We ran PBE+D3(BJ) on niobium tin sulfide (NbSnS4) [P2/m] and found that its unit cell volume is 126.3 Å³ and its number of atoms in the cell is 6.

We ran DFT (r2SCAN) on β-cobalt and found that its unit-cell volume is 43.31 Å³, its number of atoms in the cell is 4 and its volume per atom is 10.83 Å³.

We ran DFT-PBE on zinc tin oxide (ZnSnO2) [Pm] and found that its unit cell volume is 193.5 Å³ and its number of atoms in the cell is 12.

We ran DFT (r2SCAN) on nickel zinc germanide (Ni2ZnGe) [P21] and found that its conventional cell volume is 97.20 Å³, its number of formula units Z is 2 and its volume per atom is 12.15 Å³.